DFT results

crystal, space group, theory, remark, result
GaSe2, #1, HSE, doubtful, hole effective mass (harmonic mean over directions) 0.666 m0
SnSiSe3, P-31m, r2SCAN+rVV10, -, colour parameter L* 64; redness (a*) -2; b* value 3; chroma in the CIE L*a*b* colour space 3